Calculated properties

formula & space group & system & method & remark & result \\
\hline
GaAs1−xSbx (x = 0.6875)/AlAs1−xSbx (x = 0.25) on a (001) InP substrate & - & - & HSE06 with spin–orbit coupling & - & CBO (AlAs0.75Sb0.25 − GaAs0.3125Sb0.6875) 0.0597 eV; VBO (GaAs0.3125Sb0.6875 − AlAs0.75Sb0.25) 0.788 eV; computed bandgap of GaAs0.3125Sb0.6875 0.652 eV; computed bandgap of AlAs0.75Sb0.25 1.50 eV \\
CsTl2AgBr4 & Cmcm, No. 63 & - & r²SCAN+rVV10 & - & energy above hull (E_hull) 41 meV per atom; cohesive energy 2.89 eV atom⁻¹; theoretical density 5.53 g/cm³; ΔH_f (incl. SOC) -1.026 eV atom⁻¹ \\
K7CaGd2B15O30 & R32, No. 155 & - & r²SCAN & - & enthalpy of formation -2.72 eV atom⁻¹ \\
KNaVO3 & C2/c, No. 15 & - & r²SCAN+U & - & atomic volume 13.8 Å³ per atom \\
Sr3CaRhO6 & R-3c, No. 167 & - & HSE06 & - & high-frequency relative permittivity 4.32; refractive index n 2.08; optical birefringence 0.041; below-gap reflectance 0.123; optical polarizability 19.5 Å³ per formula unit \\
Na3Zn2PtO6 & C2/m & - & r²SCAN & - & N(E_F) with SOC 0.53 per eV per atom; cohesive energy per atom with spin-orbit coupling (SOC) 3.80 eV atom⁻¹ \\
V5Sb(PO4)6 & P1, No. 1 & - & r²SCAN+U & - & hole eff. mass (12° from [011]) 16 m_0; hole eff. mass (14° from [01−1]) 48 m_0 \\
Ca2RhIn6 & P-3m1, No. 164 & - & r²SCAN & - & free-carrier plasma energy without interband screening 4.39 eV; unscreened plasma energy (minimum over polarisation directions) 4.19 eV; first (lowest) plasmon energy 11.73 eV; localised surface plasmon Q factor (−ε_1/ε_2) for 633 nm light 0.69; solar absorptivity of the opaque material 32 %; visible transmittance T_vis at a film thickness of 10 nm 27 % \\
GaSb/InxGa1−xSb (x = 0.25) on a (001) In0.25Ga0.75Sb substrate & - & - & HSE06 with spin–orbit coupling & - & CBO (In0.25Ga0.75Sb − GaSb) -0.0867 eV; VBO (GaSb − In0.25Ga0.75Sb) 0.0467 eV; computed bandgap of GaSb 0.360 eV; computed bandgap of In0.25Ga0.75Sb 0.320 eV \\
TlH2PO3 & Pna2_1, No. 33 & - & r²SCAN & - & enthalpy of formation -1.43 eV atom⁻¹ \\
NbCoNiAl & F-43m & -1.5% biaxial strain in the (001) plane & PBEsol+DMFT & - & maximum long-time d-shell magnetic moment in the paramagnetic phase 0.433 μ_B; max. d-shell μ_inst 1.716 μ_B; quasi-particle mass in units of the bare band mass 1.528 \\
Cs3CePu2Te6 & C2/m, No. 12 & - & r²SCAN+rVV10 & - & energy above hull (E_hull) 0.0 meV per atom; cohesive energy 3.97 eV atom⁻¹; theoretical density 6.01 g/cm³; ΔH_f (incl. SOC) -1.520 eV atom⁻¹ \\
diamond cubic Si & - & pair made of substitutional Al and substitutional Sb & HSE06 & - & association energy (positive if bound) for E_F at the VBM 0.65 eV; association energy (positive if bound) for E_F at midgap 0.65 eV; association energy (positive if bound) for E_F at the CBM 0.65 eV; association energy (positive if bound) for neutral defects 1.79 eV \\
Cs2SiGeH6 & Pm & - & MACE-MPA-0+D3(BJ) (machine-learned potential) & doubtful: it relaxed to a cell whose proportions differ from the given one's by over 8% & lowest optical phonon frequency at Γ (imaginary shown as negative) 38.69 cm⁻¹ \\
PrOBr & P4/nmm, No. 129 & native Pr interstitial, in the growth that favours it most & r²SCAN+rVV10 with HSE06 band edges & - & defect formation enthalpy with the Fermi energy at midgap 4.12 eV \\
TiP2O6F2 & P-3m1 & electrons & r²SCAN with spin–orbit coupling & - & Seebeck coefficient S at T = 600 K and doping concentration 1e+18 cm⁻³ -716 uV/K; Seebeck coefficient S at T = 600 K and doping concentration 1e+19 cm⁻³ -518 uV/K; Seebeck coefficient S at T = 600 K and doping concentration 1e+20 cm⁻³ -324 uV/K; Seebeck coefficient S at T = 600 K and doping concentration 1e+21 cm⁻³ -162 uV/K \\
BiNiO3 & R3, No. 146 & - & r²SCAN+U & - & average Bader charge of Bi 1.98 e; average Bader charge of Ni 1.44 e; average Bader charge of O -1.14 e \\
HgZnO2 & R-3m, No. 166 & - & derived from AFQMC on cohesion (with the RPA's size correction) & - & correlation contribution to E_coh 1.76 eV atom⁻¹ \\
β-Ca2SiO4 & P2_1/c, No. 14 & at 600 K & r²SCAN & - & κ_ph 1.9 W m⁻¹ K⁻¹; lattice thermal conductivity κ_l in the absence of isotopic disorder 1.9 W m⁻¹ K⁻¹; lattice thermal conductivity of a polycrystal with 100 nm grains 1.8 W m⁻¹ K⁻¹; phonon thermal diffusivity 0.62 mm²/s; isochoric volumetric heat capacity 3.05 MJ/(m³ K); specific-heat-weighted anharmonic phonon linewidth in percent of frequency 6.1 \\
CsPt2Se3 & R-3m, No. 166 & - & HSE06 & - & computed smallest valence-to-conduction band separation at the same k-point 1.76 eV; computed E_gap with SO coupling 1.59 eV \\
Sr2ZrSnO6 & C2/m & on the lattice of Sr2ZrTiO6 & PBEsol & - & Debye temperature derived from elastic moduli 487.2 K \\
SrAg11Zn & C2/m, No. 12 & - & r²SCAN & - & elastic tensor component C11 126 GPa; elastic tensor component C12 63.5 GPa; elastic tensor component C13 61.8 GPa; elastic tensor component C22 114 GPa; elastic tensor component C23 77.5 GPa; elastic tensor component C33 105 GPa \\
SrNiP2 & Cmcm & - & r²SCAN & - & interband part of Im ε(ω) at a photon energy of 3 eV 8.1; interband part of Im ε(ω) at a photon energy of 5 eV 8.5 \\
Ca7Bi3O2 & I4/mmm, No. 139 & +2.4% biaxial strain in the (001) plane & r²SCAN+D3(BJ) & - & atomic volume 25.0 Å³ per atom \\